Simulation summary

[DFT (r2SCAN)] La6AgAl5 in Cmmm: avg. Bader vol. (La) = 25.5 Å³, avg. Bader vol. (Ag) = 28.8 Å³, avg. Bader vol. (Al) = 30.8 Å³